Calculated properties

1. ReSTe [F-43m]: GGA-PBEsol volume of the conventional unit cell 1008 Å³, number of atoms in the cell 48
2. Y2Ir4GeSi3 [P-4m2]: r²SCAN volume of the unit cell (10 atoms) 168.3 Å³